First-principles data

compound  space group  functional  result
Ru3 Si1  Fm-3m, cubic  DFT-LDA  unit-cell volume 207.6 Å³; number of formula units Z 4
Cr3 Si5 Ti3  C2/m, monoclinic  r2SCAN meta-GGA  unit-cell volume 581.7 Å³; number of formula units Z 4
Au1 Cu1 In2  Cmmm, orthorhombic  DFT (PBE)  unit-cell volume 517.8 Å³; number of formula units Z 6
As1 In5 P4  R3m, rhombohedral  vdW-DF-cx  unit-cell volume (hexagonal axes) 803.5 Å³; number of formula units Z 3
Au2 Ti1 Zn6  C2/m, monoclinic  r2SCAN meta-GGA  unit-cell volume 279.2 Å³; number of atoms in the cell 18
ZrTiTa4Mo6  C2/m  optPBE-vdW  unit-cell volume (24 atoms) 409.6 Å³
Al1 Ga1 N4 Sc2  C2/m, monoclinic  BLYP  unit-cell volume 171.8 Å³; number of formula units Z 2
ilmenite-type TlSbO3  -  r²SCAN+rVV10  unit-cell volume (hexagonal axes) 516.9 Å³; number of atoms in the cell 30
Al2 Co1 Cu2 Pt1 Ta2  P-4m2, tetragonal  HSEsol  unit-cell volume (Z = 1) 110.3 Å³
scheelite-type BaWO4  I41/a  LAK  unit-cell volume 410.9 Å³; number of atoms in the cell 24
Ag1 K5 Se3  P-62m, hexagonal  DFT (PBEsol)  unit-cell volume (9 atoms) 321.1 Å³
As4 Ga5 Sb1  R3m, rhombohedral  GFN1-xTB (tight binding)  unit-cell volume (hexagonal axes) 751.9 Å³; number of formula units Z 3
rhombohedral GaLaO3  R-3c  r2SCAN meta-GGA  unit-cell volume (hexagonal axes, Z = 6) 353.7 Å³
hcp Sc  P63/mmc  DFT (PBEsol)  unit-cell volume 47.30 Å³; number of atoms in the cell 2
KF  Pm-3m  WC  unit-cell volume (Z = 1) 32.32 Å³
B1 Na1 O4 Zr1  I-4, tetragonal  HSE06 hybrid DFT  unit-cell volume (14 atoms) 193.3 Å³; volume per atom 13.81 Å³